Simulation summary

1. MgCdTe2 (I-42d), temperature: 600, bands: hse06, carriers: electrons, doping: 19: perturbation theory (r2SCAN) clamped-ion permittivity ε∞ used for AMSET transport calculations 6.0
2. TlSeS2 (P1): perturbation theory (r2SCAN) clamped-ion permittivity ε∞ used for AMSET transport calculations 7.4